Simulation summary

r²SCAN+U run on francium chromium fluoride (Fr3CrF7) (space group Pbam) finished: nearest neighbours (Cr–F) = 1.83 Å, nearest neighbours (Fr–F) = 3.08 Å
DFT (r2SCAN) run on cobalt rhodium sulfide (CoRh5S8) (space group F-43m) finished: nearest neighbours (Co–S) = 2.26 Å, nearest neighbours (Rh–S) = 2.30 Å
r²SCAN+rVV10 run on Cs2TlMg2Br7 (space group I4/mmm) finished: nearest neighbours (Mg–Br) = 2.63 Å, nearest neighbours (Cs–Br) = 3.60 Å, nearest neighbours (Tl–Br) = 3.66 Å
r²SCAN+U run on Sc2V3O8 (space group P-1) finished: nearest neighbours (V–O) = 1.83 Å, nearest neighbours (Sc–O) = 2.08 Å
DFT (r2SCAN) run on tantalum molybdenum boride (TaMoB2) (space group Amm2) finished: nearest neighbours (B–B) = 1.86 Å, nearest neighbours (Mo–B) = 2.36 Å, nearest neighbours (Ta–B) = 2.36 Å
DFT (r2SCAN) run on Ni4Al (space group I4/m) finished: nearest neighbours (Ni–Ni) = 2.45 Å, nearest neighbours (Ni–Al) = 2.47 Å
DFT (r2SCAN) run on Y3Au2In4 intermetallic (space group C2/m) finished: nearest neighbours (Au–In) = 2.73 Å, nearest neighbours (Y–Au) = 3.10 Å, nearest neighbours (Y–In) = 3.14 Å
DFT (r2SCAN) run on calcium magnesium indium nitride (Ca2Mg2In2N) (space group I41/amd) finished: nearest neighbours (Mg–N) = 2.11 Å, nearest neighbours (Ca–N) = 2.44 Å, nearest neighbours (In–In) = 3.00 Å
DFT (r2SCAN) run on Al2Te4O11 (space group P21/c) finished: nearest neighbours (Te–O) = 1.85 Å, nearest neighbours (Al–O) = 1.87 Å
DFT (r2SCAN) run on ordered Zr0.75Ti0.25 (space group Cmcm) finished: nearest neighbours (Ti–Ti) = 3.09 Å, nearest neighbours (Zr–Ti) = 3.10 Å, nearest neighbours (Zr–Zr) = 3.12 Å
r²SCAN+rVV10 run on silver indium iodide (AgInI2) (space group C2/m) finished: nearest neighbours (Ag–I) = 2.84 Å, nearest neighbours (In–I) = 3.32 Å
r²SCAN+U run on silver copper platinum fluoride (AgCuPtF6) (space group P42nm) finished: nearest neighbours (Pt–F) = 1.97 Å, nearest neighbours (Cu–F) = 2.15 Å, nearest neighbours (Ag–F) = 2.30 Å
DFT (r2SCAN) run on Y5Ga2Al intermetallic (space group I4/mcm) finished: nearest neighbours (Ga–Ga) = 2.65 Å, nearest neighbours (Y–Ga) = 3.06 Å, nearest neighbours (Y–Al) = 3.23 Å
r²SCAN+rVV10 run on thallium copper bromide (Tl2CuBr4) (space group P4/mmm) finished: nearest neighbours (Cu–Br) = 2.42 Å, nearest neighbours (Tl–Br) = 3.38 Å
DFT (r2SCAN) run on Pt9Sn2Bi intermetallic (space group P4/mmm) finished: nearest neighbours (Pt–Pt) = 2.82 Å, nearest neighbours (Pt–Sn) = 2.83 Å, nearest neighbours (Pt–Bi) = 2.88 Å
r²SCAN+U run on NiFe3Cr2(PO4)6 (space group P1) finished: nearest neighbours (P–O) = 1.50 Å, nearest neighbours (Fe–O) = 1.88 Å, nearest neighbours (Ni–O) = 1.90 Å, nearest neighbours (Cr–O) = 2.01 Å
r²SCAN+rVV10 run on Bi2MgF12 (space group P-1) finished: nearest neighbours (Bi–F) = 1.96 Å, nearest neighbours (Mg–F) = 1.99 Å
r²SCAN+rVV10 run on Cs6H3Br2Cl (space group C2/m) finished: nearest neighbours (Cs–H) = 3.18 Å, nearest neighbours (Cs–Cl) = 3.46 Å, nearest neighbours (Cs–Br) = 3.53 Å
DFT (r2SCAN) run on Ti4Ru5Ga intermetallic (space group P4/mmm) finished: nearest neighbours (Ti–Ru) = 2.60 Å, nearest neighbours (Ru–Ga) = 2.63 Å
r²SCAN+rVV10 run on C16H14N3O4Re (space group P21) finished: nearest neighbours (H–C) = 1.08 Å, nearest neighbours (C–O) = 1.16 Å, nearest neighbours (N–C) = 1.29 Å, nearest neighbours (N–O) = 1.38 Å, nearest neighbours (Re–C) = 1.90 Å
DFT (r2SCAN) run on Nb4WRh intermetallic (space group P2/m) finished: nearest neighbours (Nb–W) = 2.76 Å, nearest neighbours (Nb–Nb) = 2.78 Å, nearest neighbours (Nb–Rh) = 2.78 Å
DFT (r2SCAN) run on NiPt intermetallic (space group Cm) finished: nearest neighbours (Ni–Pt) = 2.54 Å, nearest neighbours (Ni–Ni) = 2.58 Å
DFT (r2SCAN) run on TlTiSbO6 (space group P312) finished: nearest neighbours (Ti–O) = 1.96 Å, nearest neighbours (Sb–O) = 1.98 Å, nearest neighbours (Tl–O) = 2.29 Å
r²SCAN+rVV10 run on K2MnPu2Se6 (space group C2/m) finished: nearest neighbours (Mn–Se) = 2.70 Å, nearest neighbours (Pu–Se) = 2.83 Å, nearest neighbours (K–Se) = 3.27 Å
DFT (r2SCAN) run on NpPt3 intermetallic (space group P63/mmc) finished: nearest neighbours (Pt–Pt) = 2.82 Å, nearest neighbours (Np–Pt) = 2.93 Å
DFT (r2SCAN) run on SrMgCuSn2 (space group I-4m2) finished: nearest neighbours (Cu–Sn) = 2.77 Å, nearest neighbours (Mg–Sn) = 2.77 Å, nearest neighbours (Sr–Sn) = 3.53 Å
DFT (r2SCAN) run on Hf2Ti3In2 (space group C2/m) finished: nearest neighbours (Ti–Ti) = 2.82 Å, nearest neighbours (Hf–Ti) = 2.95 Å, nearest neighbours (Ti–In) = 2.95 Å
DFT (r2SCAN) run on DyMn4Al8 intermetallic (space group I4/mmm) finished: nearest neighbours (Mn–Mn) = 2.54 Å, nearest neighbours (Mn–Al) = 2.57 Å, nearest neighbours (Dy–Al) = 3.04 Å
r²SCAN+rVV10 run on TlAsBr4 (space group C2/c) finished: nearest neighbours (As–Br) = 2.41 Å, nearest neighbours (Tl–Br) = 3.26 Å
DFT (r2SCAN) run on potassium actinium titanium oxide (KAcTiO4) (space group P4/nmm) finished: nearest neighbours (Ti–O) = 1.73 Å, nearest neighbours (Ac–O) = 2.53 Å, nearest neighbours (K–O) = 2.74 Å
r²SCAN+rVV10 run on C10H10Cl2 (space group P21) finished: nearest neighbours (C–H) = 1.08 Å, nearest neighbours (C–C) = 1.38 Å, nearest neighbours (C–Cl) = 1.83 Å
DFT (r2SCAN) run on scandium americium niobium oxide (ScAm2NbO6) (space group P21/c) finished: nearest neighbours (Nb–O) = 2.02 Å, nearest neighbours (Sc–O) = 2.10 Å, nearest neighbours (Am–O) = 2.45 Å